DFT results

crystal	space group	functional	plasma energy ħω_p [eV]	Fermi velocity v_F (rms) [×10⁵ m/s]	λ × ρ_0 [×10⁻¹⁶ Ω m²]	minimum plasma frequency [eV]	ħω_p (max) [eV]	resistivity–mean free path product along the best axis [×10⁻¹⁶ Ω m²]
NiIr2	Cmcm	r2SCAN	4.25	2.84	8.54	3.78	4.88	6.28
La2Rh3ZnSb4	P-4m2	r2SCAN	3.94	5.52	18.8	2.60	4.46	15.2
HfTa₃Mn₈	P3m1	r2SCAN	1.44	1.35	35.2	1.24	1.53	31.5
ScPt₂Si₃	C2/m	r2SCAN	3.60	5.89	23.6	2.19	4.71	13.9
CoNi₂	C2/m	r2SCAN	6.51	4.25	6.89	6.02	7.32	4.99
Y₂Pd₃PtGa₄	P4̄m2	r2SCAN	4.59	4.92	12.8	3.31	5.11	10.2
scandium monoxide (ScO)	Pmmn	r2SCAN	2.29	3.72	35.1	1.53	2.81	23.2
Sr₂CaAg₃Sn₄	P4̄m2	r2SCAN	3.96	5.99	19.8	1.34	4.76	13.8
La2Ni5Cu5	Pmmm	r2SCAN	3.68	4.54	17.1	3.43	3.95	15.4
LaCe₂AcN₄	P2/m	r2SCAN	2.20	2.36	28.8	1.69	2.43	23.5
V₁₂Al₃C₈	P6₃/mcm	r2SCAN	2.74	2.60	18.7	1.12	3.26	13.5
Pd7B3	P63mc	r2SCAN	3.30	3.75	19.2	2.64	4.32	12.0
Sr2Pd3ZnAl4	P-4m2	r2SCAN	4.74	5.90	13.7	3.48	5.26	10.9
Sc₄Ru₂Sn₅	P2/m	r2SCAN	4.11	5.20	16.5	2.61	5.55	10.2
Zr₂Au₆Zn	C2/m	r2SCAN	3.59	5.05	21.8	3.18	4.25	17.2
Sm2ReC2	Pnma	r2SCAN	2.34	3.16	31.3	2.03	2.65	25.8
ZrCuIn	P6̄2m	r2SCAN	1.35	1.82	55.5	1.30	1.45	55.2
CeSnOS2	P4/nmm	r2SCAN	3.10	2.69	24.1	0.49	3.78	16.7
Mg6AgAu5	Cmmm	r2SCAN	7.90	12.5	10.2	7.67	8.08	9.76
La₂CoCu	P4/mmm	r2SCAN	3.70	4.03	15.9	3.54	3.77	14.8
CrAu₈	I4/mmm	r2SCAN	6.01	9.06	13.1	5.92	6.18	12.8
Ca₂MnAu₄Ga₃	P4̄m2	r2SCAN	3.59	5.06	21.0	2.36	4.07	16.8
Ba₂Ag₄Bi₃Sb	P4̄m2	r²SCAN+rVV10	3.97	7.04	23.9	1.85	4.68	17.6
LaAu3Al4	P4/mmm	r2SCAN	5.56	7.26	12.6	3.72	6.28	10.0